{"compound": "ordered HgGe0.5Si0.5As2", "space_group": "I-4", "method": "DFT (r2SCAN)", "visible light transmission (VLT) at 10 nm film thickness [%]": 31, "plasmonic figure of merit −ε′/ε″ at 633 nm": 0.00, "optical reflectance for 633 nm light [%]": 45, "difference in reflectivity between polarization directions at a wavelength of 633 nm [points]": 6, "color coordinate difference a* − b*": 9.7}